Calculated properties

SrS3 (space group P-421m); r2SCAN+rVV10; conventional cell volume: 176.6 Å³; number of atoms in the cell: 8
Pt2Co5NiGe4 (space group Fmm2, orthorhombic); HSE06 (remark: doubtful: the cell isn't fully relaxed); conventional cell volume (48 atoms): 662.4 Å³
AgCuZnSiTe4 (space group I-4, tetragonal); r2SCAN; conventional cell volume: 449.6 Å³; number of formula units Z: 2
ScMoGa2 (space group Pmm2, orthorhombic); PBEsol; conventional cell volume (Z = 1): 66.99 Å³; volume per atom: 16.75 Å³
ordered NbW0.5Mo0.5 (space group Fm-3m, cubic); MS0; conventional cell volume: 264.7 Å³; number of atoms in the cell: 16
Cd3Zn3TeS2Se3 (space group P31m); PET-OMat-S (machine-learned potential); conventional cell volume: 316.6 Å³; number of formula units Z: 1
VTe4At (space group P-1, triclinic); r2SCAN+rVV10; conventional cell volume: 400.0 Å³; number of atoms in the cell: 12
SiI4 (space group Pa-3, cubic); revPBE (remark: it relaxed far from the starting structure); conventional cell volume: 3836 Å³; number of formula units Z: 8